DFT results

We ran DFT (PBEsol) on cubic ordered Mg2Sn0.25Ge0.75 (Pm-3m, no. 221) and found that its transverse acoustic velocity vT in polycrystalline form is 3.411 km s⁻¹ and its θD from elastic constants is 397.4 K.

When rhombohedral AgAs2Si3Y4 (R-3m, no. 166) is calculated with DFT (r2SCAN), the magnetic moment is 0.0 Bohr magnetons per atom.

When orthorhombic AlLiMgO3 (Imm2, no. 44) is calculated with PET-OMat-S (machine-learned potential), the lattice thermal conductivity (κxx + κyy + κzz)/3 at 300 K is 17.67 W/mK and the direction-averaged lattice contribution to the thermal conductivity at 300 K with every element isotopically pure is 17.97 W/mK.

When a neutral Zn-on-Ag antisite defect (11-fold site) in tetragonal Ag5MgZn (P4/mmm, no. 123) (supercell size: 28 atoms, reference: pure elements) is calculated with DFT (PBEsol), the E_form is 0.1 eV.

We ran r2SCAN+rVV10 with HSE06 band edges on a Se self-interstitial in rhombohedral Bi2SSe2 (R3m, no. 160) (in the growth limit that most favours this defect) (remark: further charges may be stable) and found that its ΔEf(q = +4) with the Fermi energy at the VBM is -0.15 eV, its ΔEf(q = +3) with the Fermi energy at the VBM is 0.31 eV and its ΔEf(q = +2) with the Fermi energy at the VBM is 0.47 eV.

When trigonal ordered HgSe0.5Te0.5 (P3m1, no. 156) (under uniaxial strain of +0.75% in the [1-100] direction) is calculated with PET-OMAD-S (machine-learned potential), the cell volume per atom is 32 Å3/atom.

We ran r2SCAN+U on monoclinic Bi3MoO7 (C2, no. 5) and found that its density is 8.49 g cm⁻³.

We ran DFT (r2SCAN) on a-Si0.73Mg0.21Al0.06O1.76 (remark: a learned potential made the glass) and found that its ε(0) is 5.321.

We ran DFT (r2SCAN) on hexagonal Al3Co2Nb3 (P-62m, no. 189) and found that its elastic tensor component C13 is 114.1 GPa, its elastic tensor component C33 is 255.6 GPa, its elastic tensor component C44 is 104.4 GPa, its maximum atom-resolved spin moment is 1.102 Bohr magnetons, its ν_VRH is 0.268 and its longitudinal wave velocity of the polycrystalline aggregate is 6.630 km s⁻¹.

When the 99Ru Mössbauer spectrum of V3Ru4Cu (R-3m) is calculated with DFT (r2SCAN), the mean IS (vs. metallic Ru) is -0.01 mm/s.

When trigonal Cs3LuO6Sb2 (P-3m1, no. 164) is calculated with DFT (r2SCAN), the energy above the convex hull is 0.0 meV atom⁻¹, the cohesive energy Ec is 4.48 eV per atom, the density is 5.78 g cm⁻³ and the formation energy per atom including spin-orbit coupling is -2.102 eV per atom.

We ran DFT (r2SCAN) on Si→Bi substitution at the MoSi2(110)/Si(111) junction interface (0.49×10¹⁴ atoms/cm²) (remark: the contact is strongly strained; an idealized interface; this method failed its lab check) and found that its segregation energy from bulk Si is -0.91 eV and its segregation energy from bulk MoSi2 is -3.72 eV.

When hexagonal FeGaMo (P-62m, no. 189) is calculated with DFT (r2SCAN), the intraband plasma frequency is 1.92 eV, the Fermi velocity vF (rms) is 2.06 ×10⁵ m/s, the ρλ is 29.5 ×10⁻¹⁶ Ω m², the minimum plasma frequency is 1.84 eV, the max. plasma freq. is 2.06 eV and the product of resistivity and electron mean free path along the most favourable axis is 24.3 ×10⁻¹⁶ Ω m².

We ran DFT (r2SCAN) on K2NiF4-type dicalcium silicate (I4/mmm, no. 139) (temperature: 600 K) and found that its 3rd-order/2nd-order force ratio in percent for thermal displacements with classical statistics is 17, its four-phonon scattering as a percentage of all scattering of heat-carrying phonons is 13 and its percentage of lattice thermal conductivity from wave-like tunnelling is 9.

We ran r2SCAN+U on rhombohedral Gd6NpO12 (R-3, no. 148) and found that its cell volume per atom is 15 Å3/atom.

We ran PET-OMat-S (machine-learned potential) on Al3TiRh4 (P4/mmm) and found that its lowest ω_opt(Γ) (< 0 if imaginary) is 115.1 cm⁻¹.

We ran DFT (r2SCAN) on the 237Np Mössbauer spectrum of rhombohedral Cl6Na3Np (R-3, no. 148) and found that its Np isomer shift relative to NpAl2 is 30 mm/s.

We ran DFT (r2SCAN) on orthorhombic AcAsO2Ti (Cmcm, no. 63) and found that its absorption cross section per unit volume of a small sphere in water from 400 to 700 nm is 8.3 μm²/μm³ and its absorption cross section per unit volume of a small sphere in water from 700 to 1350 nm is 4.0 μm²/μm³.

When tetragonal MnPt3Si4Y2 (P-4m2, no. 115) is calculated with r2SCAN+SOC, the magnetocrystalline anisotropy constant is 0.62 MJ/m³ and the MAE is 0.66 meV per magnetic atom.

When rhombohedral AlIrRuTa (R3m, no. 160) is calculated with hybrid DFT (HSE06), the mean density of states in a window of roughly ±0.4 eV centred on EF is 0.730 states/eV per atom.

We ran r2SCAN+rVV10 on monoclinic GaO6Sb3 (P2_1/c, no. 14) and found that its density is 6.05 g cm⁻³, its decomposition energy (negative if stable) is 9 meV atom⁻¹ and its cohesive energy Ec is 4.47 eV per atom.

When triclinic AgMnPd4 (P-1, no. 2) is calculated with DFT (PBEsol), the density is 11.05 g cm⁻³, the average nearest-neighbor distance is 2.715 Å, the lattice parameter along the a axis is 3.833 Å, the unit-cell parameter b is 4.775 Å, the lattice constant c is 5.564 Å and the average of the 12 shortest interatomic distances from the Ag site is 2.762 Å.

We ran r2SCAN+rVV10 on monoclinic NiSe7Ta2 (C2/m, no. 12) and found that its G is 23.8 GPa, its E-modulus is 59.3 GPa, its Poisson's ratio is 0.25, its density is 7.48 g cm⁻³, its bulk modulus of elasticity is 32.5 GPa and its universal elastic anisotropy (AU) is 3.5.

We ran DFT (r2SCAN) on ScOs2Sb (Fm-3m) and found that its magnetic moment is 0.0 Bohr magnetons per atom.

When triclinic Br2SSeZr (P-1, no. 2) is calculated with r2SCAN+rVV10, the occupied Br 4p band center relative to the valence band maximum is -2.73 eV.

When monoclinic GePa (C2/m, no. 12) is calculated with DFT (r2SCAN) (remark: the magnetic order is undecided), the maximum magnetic moment on an individual atom is 0.52 Bohr magnetons, the volume magnetization μ0M is 0.00 T, the abs(P(EF)) is 0.00 % and the magnetic energy difference ΔE = E_other − EFM (lowest-energy other order) is -1 meV per magnetic atom.

We ran r2SCAN+rVV10 on orthorhombic InMn2Te5Ti (Cmcm, no. 63) and found that its density is 6.32 g cm⁻³, its decomposition energy (negative if stable) is 108 meV atom⁻¹, its cohesive energy Ec is 3.52 eV per atom and its total density of states (TDOS) at EF is 0.38 per eV per atom.

When a neutral N-on-P antisite defect (site 2 of 2) in trigonal AsB6N3P2 (P3m1, no. 156) (supercell size: 48 atoms, reference: pure elements) is calculated with DFT (PBEsol), the E_form is -1.3 eV.

When the Sn(100)–single-layer SnS interface is calculated with r2SCAN+rVV10, the ideal work of separation (unrelaxed) is 0.504 J/m2, the vertical distance between the monolayer and the surface is 3.18 Å, the WF of the contact is 4.23 eV and the vacuum-level shift ΔE_vac upon sheet adsorption is -0.241 eV.

We ran DFT (r2SCAN) on trigonal Ba3Ge2O8Sr (P-3m1, no. 164) and found that its average Bader volume per Ba atom is 25.0 Å³, its average Bader volume per Sr atom is 15.1 Å³, its average Bader volume per Ge atom is 7.9 Å³ and its average Bader volume per O atom is 16.4 Å³.

When USb2 (Pa-3) is calculated with DFT (PBEsol), the E_f is 0.4 eV per atom. Measurements on USb2 (P4/nmm) find a formation enthalpy of -176 kJ/mol (298 K).

We ran BEEF-vdW on orthorhombic CoMnTi6 (Pmmm, no. 47) (remark: doubtful: it includes the strain energy of another functional's geometry) and found that its energy relative to the I4/mmm ordering is -5.437 meV atom⁻¹.